{"formula": "YSc2N3", "sg": "P-3m1", "case": "magnesium at the scandium position (Mg_{Sc}), growth conditions giving the lowest defect formation energy", "xc": "r2SCAN with HSE06 band edges", "formation energy with the Fermi level at midgap [eV]": 0.98}